DFT results

Within r2SCAN+rVV10, Ba2SbI (R-3m, no. 166) is found to have an unsigned quadrupole coupling constant (QCC) of Sb of 64.0 MHz, a highest Sb NQR frequency of 19.2 MHz, an electric field gradient (EFG) Vzz at iodine nuclei of -4.30 ×10²¹ V/m², a ηQ(I) of 0.00, an unsigned quadrupole coupling constant (QCC) of I of 71.5 MHz and a highest I NQR frequency of 21.4 MHz.